Computed values

SevenNet-0 (machine-learned potential) run on BaNbO6SrTi in P4mm, No. 99 finished: unit cell volume (Z = 1) = 134.1 Å³, volume per atom = 13.41 Å³
Tersoff (force field) run on SiGe in P4322 finished: unit cell volume = 170.2 Å³, number of formula units Z = 4
PET-MAD-S 1.6 (machine-learned potential) run on V3Mo3Al2C4 in P3m1 finished: unit cell volume = 140.2 Å³, number of formula units Z = 1, volume per atom = 11.68 Å³
SevenNet-0 (machine-learned potential) run on GeSSe in P1, No. 1 (remark: doubtful: it relaxed to a cell whose proportions differ from the given one's by over 8%) finished: unit cell volume (12 atoms) = 328.7 Å³, volume per atom = 27.39 Å³
AM05 run on spinel LiTi2O4 in Fd-3m finished: unit cell volume (56 atoms) = 589.2 Å³
rev-vdW-DF2 run on CaN2Sr3Tl2 in Amm2, No. 38 finished: unit cell volume (16 atoms) = 401.0 Å³, volume per atom = 25.06 Å³
r2SCAN run on LiMnCo4Si2 in I41/amd finished: unit cell volume = 333.4 Å³, number of formula units Z = 4, volume per atom = 10.42 Å³
PET-OMAD-S (machine-learned potential) run on AlC6Si5Zr12 in P-62m, No. 189 finished: unit cell volume (24 atoms) = 382.5 Å³
r2SCAN run on AsMnRh in P-62m, No. 189 finished: unit cell volume = 135.1 Å³, number of formula units Z = 3
PBE run on Ti3Co3SiGe2 in P-6 finished: unit cell volume (Z = 1) = 121.7 Å³, volume per atom = 13.53 Å³
MS2 run on ZrCu2Cd in Fm-3m finished: unit cell volume = 251.5 Å³, number of formula units Z = 4
OFR2 run on CoPdPt2Se6 in R-3, No. 148 finished: unit cell volume (hexagonal axes) = 593.7 Å³, number of atoms in the cell = 30
r2SCAN0 run on BeF3Li in R-3c, No. 167 finished: unit cell volume (hexagonal axes, Z = 6) = 273.3 Å³, volume per atom = 9.110 Å³
PBEsol run on Cs2H4AsPO8 in Pm finished: unit cell volume (16 atoms) = 234.9 Å³, volume per atom = 14.68 Å³
r2SCAN run on MgSiP2 in P3m1 finished: unit cell volume (4 atoms) = 85.01 Å³
PET-OMAD-S+D3(BJ) (machine-learned potential) run on As4Rh4S3Se in R3, No. 146 finished: unit cell volume (hexagonal axes) = 569.4 Å³, number of atoms in the cell = 36